Calculated properties

melt-quenched amorphous antimony-tellurium (42 at.% Sb and 58 at.% Te)
functional: r²SCAN+rVV10
remark: a learned potential made the glass
harmonic phonon specific heat at 500 K: 0.198 J/(g K)
harmonic phonon specific heat at 600 K: 0.198 J/(g K)

Ba3B2S6 in C2/m
functional: HSE06
calculated minimum direct band gap: 3.31 eV
calculated energy gap including spin-orbit interaction: 3.18 eV